HSE12 gives C4GeSi3 (Cm) (Cm ordered phase, 42% dissimilar pairs) a calculated band-gap energy of 3.3 eV.
r2SCAN+rVV10 gives C9H16N3O5P (P-1) an electron effective mass m* of 19.00 mₑ.
r2SCAN+rVV10 predicts that C14H18Cu2N2O14 (P-1) has a ΔE_hull of 152 meV atom⁻¹, a crystal binding energy relative to isolated atoms of 4.81 eV atom⁻¹ and a mass per unit volume of 2.06 g cm⁻³.
HSE06 + spin-orbit coupling gives Zr3Pt4Sb4 (I-42m) a Seebeck tensor component Saa at 600 K without doping of 168 uV/K, a Seebeck tensor component Saa at 900 K without doping of 91 uV/K, a Sc (undoped, 600 K) of -183 uV/K and a Sc (undoped, 900 K) of -190 uV/K.
HSE06 hybrid DFT predicts that CuMgMn3O8 (C2/m) has a calculated band-gap energy of 3.1 eV.
r2SCAN with HSE06 band edges predicts that a crystalline Zr3Cd gate on a-Al2O3 (remark: a learned potential made the glass; doubtful) has a p-type Schottky barrier of 4.693 eV.
r2SCAN with HSE06 band edges predicts that Be_Si in BaBe2O7Si2 (Pmn2_1) (remark: further charges may be stable) has a ZPL position for electron capture by a center of charge -1 of 4.71 eV, a reorganisation energy λ for electron capture by a centre of charge -1 of 1.59 eV, an average vibrational quantum for electron capture by a centre of charge -1 of 81 meV, a Huang–Rhys factor S (lower bound, electron capture, q = -1) of 19.7, a classical NMP barrier (e⁻ capture, initial charge state -1) of 1.53 eV and a PL band maximum ħω_max for radiative capture of a CBM electron in charge state -1 of 3.12 eV.
GGA-PBEsol gives LiGaSTe (I212121) (remark: doubtful) an electron effective mass m* of 0.30 mₑ.
r2SCAN meta-GGA gives Ca4Fe3H22Mg4 (P-43m) (remark: signs depend on the cell's orientation) a SHG tensor component d14 of -3.74 pm/V.
r2SCAN+rVV10 gives AgIn3Sn2Se8 (R3m) (remark: metallic, and in good metals electrons carry most of the heat) a K/μ of 7.34, a longitudinal speed of sound of 3.32 km s⁻¹, a vt of 1.13 km s⁻¹, an average sound velocity of 1.28 km s⁻¹, a Debye characteristic temperature of 127 K and a minimum lattice thermal conductivity of 0.34 W m⁻¹ K⁻¹.
r2SCAN meta-GGA predicts that Sr2MgSbAs (Cmc21) (remark: signs depend on the cell's orientation) has a SHG tensor component d32 of -6.45 pm/V, a SHG tensor component d31 of 3.10 pm/V and a SHG tensor component d33 of -2.71 pm/V.
GGA-PBEsol gives AlIn5P6 (Pm) an orientationally averaged effective hole mass (harmonic average) of 0.178 mₑ.